Simulation summary

1. rhombohedral AlB4Sb5 (R3m): GGA-PBEsol energy of formation 0.4 eV per atom
2. orthorhombic Ba2CuPd3Zn4 (C222): r2SCAN+SOC (remark: doubtful: it includes the strain energy of another functional's geometry) energy of formation -0.4 eV per atom
3. BaSr2In (P4mm): r²SCAN energy of formation -0.3 eV per atom
4. orthorhombic CsMgMoF6 (Imma): r2SCAN+U energy of formation -3.3 eV per atom
5. monoclinic Na3Li2AgCl6 (C2/m): r²SCAN energy of formation -1.8 eV per atom
6. Ta4Nb2V (Cmmm): r²SCAN energy of formation 0.1 eV per atom
7. orthorhombic Ba2AuZn5 (Cmcm): r²SCAN energy of formation -0.3 eV per atom
8. monoclinic As3Se4 (C2/m): r2SCAN+rVV10 energy of formation 0.0 eV per atom